Computed values

- YSc2Au4Zn [R-3m]: r²SCAN number of electrons in occupied 3d states per Zn atom 10, occupied Zn 3d band center relative to the Fermi level -7.52 eV
- AgHI [C2/m]: r2SCAN+rVV10 V_zz(I) 19.4 ×10²¹ V/m², EFG asymmetry parameter η at the I site 0.01, absolute value of eQV_zz/h at the iodine nucleus 323 MHz, highest-frequency I NQR line 96.8 MHz
- I5SbSr4 [C2/m]: r2SCAN+rVV10 mean atoms-in-molecules (AIM) basin volume for Sr 21.0 Å³, mean atoms-in-molecules (AIM) basin volume for Sb 56.2 Å³, mean atoms-in-molecules (AIM) basin volume for I 57.1 Å³
- Cd2Se3Zn [Cc]: r²SCAN formation energy per atom -0.8 eV/atom
- (0001) MoSe4W surface [P-6m2], Se-terminated, with W beneath, from the bulk band edges: HSE06 surface IP 5.2 eV
- Ca2PbMgTe4 [P2/m]: r2SCAN shifted to the HSE06 gap + spin-orbit coupling calculated offset of the absorption onset above the band gap 0.12 eV, direct absorption edge (α = 10 μm⁻¹) 2.44 eV, absorption coefficient at 589 nm from direct transitions 0.00 per μm, ideal PCE at 0.5 μm absorber thickness (direct transitions only) 18.2 %
- Al2GaP2Sb [I-4m2], at p = 3 GPa: DD-RSH-CAM calculated minimum vertical band gap 1.709 eV
- Al2Mg2N4Sr [Cm]: r2SCAN shifted to the HSE06 gap refractive index n_b at 589 nm 2.16, refractive index (589 nm, 16° from c) 2.21, index of refraction at 589 nm along a principal axis tilted 28° from a 2.23
- Ca2Ga3Pd9 [C2/c]: r²SCAN product of resistivity and electron mean free path along the least favourable axis 23.6 ×10⁻¹⁶ Ω m²
- C2Co2O7 [C2]: HSE06 maximum absolute site-projected moment within Co spheres 2.83 μ_B, maximum absolute site-projected moment within O spheres 0.10 μ_B
- Mn5Si0.75Ge2.25 [P63/mcm], random alloy: r²SCAN volume per atom 14 A^3/atom
- BeAg2GeO4 [I-4]: LDA hole conductivity effective mass (directional harmonic mean) 2.661 m_e
- Sn4TiV [I4/mcm]: r²SCAN second-order elastic constant C11 131 GPa, second-order elastic constant C12 57.9 GPa, second-order elastic constant C13 49.8 GPa, second-order elastic constant C33 141 GPa, second-order elastic constant C44 48.4 GPa, second-order elastic constant C66 53.6 GPa
- Cu2Au2Zn3 [R-3m]: r²SCAN reflectance at a wavelength of 450 nm 50 %, reflectance at a wavelength of 550 nm 72 %, reflectance at a wavelength of 633 nm 84 %, reflectance at a wavelength of 650 nm 86 %
- Al3CrSi2Y3 [P-62m]: r²SCAN number of electrons in occupied 4d states per Y atom 2.2, occupied Y 4d band center relative to the Fermi level -2.58 eV, number of electrons in occupied 3d states per Cr atom 5.1, occupied Cr 3d band center relative to the Fermi level -2.22 eV, number of electrons in occupied 3p states per Al atom 2.2, occupied Al 3p band center relative to the Fermi level -3.30 eV
- Cl6Cs2TcTl [Fm-3m]: HSE06 calculated VBM–CBM gap 2.0 eV
- FeO4Os [P21212], couplings: orders-hse06, transition: Néel, kelvin: 300: UppASD on a fit to orders in HSE06 frequency of the highest-energy spin-wave excitations at 300 K 50.7 THz, Néel point adopted for the spin-dynamics calculation 1198 K
- CsK7Si8 [Pa-3]: r2SCAN+rVV10 ρ 1.96 g/cm^3, E_compound − E_competing phases 40 meV/atom, cohesive energy 2.97 eV/atom
- Ge2IrSiSr [I4mm]: r²SCAN V_zz(Sr) 2.35 ×10²¹ V/m², EFG asymmetry parameter η at the Sr site 0.00, absolute value of eQV_zz/h at the strontium nucleus 17.3 MHz, highest-frequency Sr NQR line 2.88 MHz, V_zz(Ge) 15.7 ×10²¹ V/m², EFG asymmetry parameter η at the Ge site 0.13
- Hg2SeTe [I-42d], at the lattice parameters of Cd2SeTe: r²SCAN nearest-neighbor distance averaged over all atoms 2.713 Å, average distance from the Hg site to its 4 nearest neighbors 2.749 Å
- InMo2Ti [P4/nmm]: r²SCAN ρ 8.24 g/cm^3, E_compound − E_competing phases 115 meV/atom, cohesive energy 4.66 eV/atom, density of states at the Fermi energy 0.64 per eV per atom
- Ca2PdZn4Si3 [P-4m2]: r²SCAN N(E_F) 0.29 per eV per atom
- (101) LuNi2Si2 surface [I4/mmm], terminated by half a layer of Lu, with Ni beneath: r²SCAN outward displacement of the outermost Lu atoms relative to the slab centre -0.30 Å
- Ni4RuTi5 [P4/mmm]: r²SCAN imaginary part of the interband dielectric function at 0.5 eV 73, imaginary part of the interband dielectric function at 0.75 eV 33, imaginary part of the interband dielectric function at 1 eV 24, imaginary part of the interband dielectric function at 1.25 eV 17, imaginary part of the interband dielectric function at 1.5 eV 14, imaginary part of the interband dielectric function at 2 eV 11
- amorphous Al60Si22Ti18 oxide: r2SCAN+rVV10 (remark: a learned potential made the glass) mass density 3.054 g/cm^3, elastic modulus (E) 107.273 GPa, average number of nearest neighbors per cation 4.541, mean nearest-neighbour bond distance 1.796 Å, ΔE_form -3.146 eV/atom
- AuZn3 [P63/mmc]: r²SCAN L* value 82, CIE a* -4, CIE b* -8, CIE 1976 a,b chroma 9
- IO2F (iodine dioxide fluoride) [P212121], T/K = 300: r2SCAN+rVV10 phononic part of the thermal conductivity 2.0 W/(m·K), lattice thermal conductivity without isotope scattering 2.0 W/(m·K), lattice thermal conductivity at a grain size of 100 nm 1.7 W/(m·K), lattice thermal diffusivity 0.85 mm²/s, heat capacity at constant volume (C_v) 2.32 MJ/(m³ K), anharmonic phonon line width in % of frequency (heat-capacity-weighted average) 2.3
- AlP (001)–WNi4 interface: r2SCAN with HSE06 band edges (remark: this method failed its lab check) Schottky barrier to the conduction band 0.66 eV, Schottky barrier to the valence band 1.59 eV
- La6RhZn5 [Immm]: r²SCAN number of electrons in occupied 3d states per Zn atom 9.9, occupied Zn 3d band center relative to the Fermi level -7.19 eV
- HfV2O6 [Cm]: r2SCAN+U spacing between the uppermost valence band and the next one of like spin 0.34 eV
- AlCo2Ge2 [P-3m1], -1% (0001) biaxial strain: PBEsol lowest optical phonon frequency at Γ (imaginary shown as negative) 155.4 cm-1
- Br5GdLuRuY2 [P42/nnm]: HSE06 calculated minimum vertical gap between the valence and conduction bands 0.69 eV